Computed values

crystal; space group; method; result
ThNiP; P213, cubic; r2SCAN; volume of the conventional unit cell (12 atoms) 221.5 Å³
HfTiNb4S18; Pm, monoclinic; vdW-DF-cx; "unit cell volume 430.1 Å³; number of formula units Z 1"
orthorhombic PbHfO3; Pbam, orthorhombic; r²SCAN0; "cell volume V (40 atoms) 558.4 Å³; volume per atom 13.96 Å³"
ZnCuIr4Sn4; C2/m, monoclinic; SevenNet-l3i5 (machine-learned potential); cell volume (20 atoms) 371.7 Å³